DFT results

optB88-vdW predicts that AuPd3Nb6 in Amm2 has a unit-cell volume of 343.3 Å³ and a number of atoms in the cell of 20.
MACE-MPA-0 (machine-learned potential) predicts that NiFe2Ru in P4/mmm has a cell volume of 49.19 Å³, a number of atoms in the cell of 4 and a volume per atom of 12.30 Å³.
r2SCAN+rVV10 predicts that EuCaBaSb2 in Cmc2_1 has a cell volume (20 atoms) of 738.2 Å³.
r2SCAN predicts that Cu4Hg2SiGeS4Se4 in P1 has a unit cell volume of 338.6 Å³ and a number of formula units Z of 1.
PBEsol gives rock-salt NbC in Fm-3m a volume of the conventional unit cell of 87.79 Å³ and a number of atoms in the cell of 8.
r2SCANh predicts that Co2P2O7 in C2/m has a cell volume V of 236.3 Å³, a number of atoms in the cell of 22 and a volume per atom of 10.74 Å³.
r2SCAN predicts that Cu2InO4 in R-3m has a unit cell volume (hexagonal axes, Z = 3) of 237.9 Å³ and a volume per atom of 11.33 Å³.
rigid-ion Morse (force field) predicts that SnSiO4 in P-421m has a cell volume V of 120.9 Å³ and a number of atoms in the cell of 12.
LDA predicts that GaPt2Ta in Fm-3m has a cell volume of 247.0 Å³ and a number of atoms in the cell of 16.
PBEsol predicts that ordered Cd0.5Hg0.5Te in P3m1 has a unit cell volume (4 atoms) of 136.9 Å³ and a volume per atom of 34.23 Å³.
r2SCAN gives Al4AuPdBa2 in Amm2 a volume of the unit cell of 401.3 Å³ and a number of formula units Z of 2.
N12 gives Hg6MgSe5Te2 in R3m a unit cell volume (hexagonal axes) of 1292 Å³ and a number of formula units Z of 3.